Computed values

At the PBE level, orthorhombic InGaAlP3 in Imm2, orthorhombic shows a unit cell volume of 271.0 Å³ and a number of atoms in the cell of 12.
According to r2SCAN, tetragonal Li3Pt2H3 in I4/mmm, tetragonal has a unit-cell volume (Z = 2) of 158.4 Å³.
At the HSE06+D3 level, orthorhombic Nd3GaO6 in Cmc2_1, orthorhombic shows a cell volume (Z = 4) of 580.8 Å³.
According to LDA, orthorhombic CdPbSn in Fmmm, orthorhombic has a volume of the conventional unit cell (Z = 8) of 623.7 Å³.
At the r2SCAN level, Th2BeSi in R3m shows a volume of the conventional unit cell (hexagonal axes) of 289.0 Å³ and a number of formula units Z of 3.
At the vdW-DF-cx level, beta-K2SO4 shows a unit-cell volume (Z = 4) of 434.3 Å³ and a volume per atom of 15.51 Å³.
According to BLYP, cubic Mn5Si3O12 in Ia-3d, cubic has a conventional cell volume of 1752 Å³, a number of formula units Z of 8 and a volume per atom of 10.95 Å³.
At the HISS level, tetragonal Ti4CuNi in P4/mmm, tetragonal shows a volume of the unit cell of 88.60 Å³ and a number of formula units Z of 1.
According to PET-OMat-S (machine-learned potential), TiRuRhAl in P4mm has a cell volume of 56.70 Å³, a number of formula units Z of 1 and a volume per atom of 14.18 Å³.
According to HSE06, LaY3Fe4C4 in I4mm has a unit cell volume of 367.9 Å³, a number of atoms in the cell of 24 and a volume per atom of 15.33 Å³.
At the PBE level, hexagonal K2YAuTe3 in P6_3/mmc, hexagonal shows a volume of the unit cell (Z = 2) of 492.2 Å³.
At the PBE level, hexagonal Ba2PtSi3 in P6/mmm, hexagonal shows a volume of the unit cell (12 atoms) of 308.4 Å³.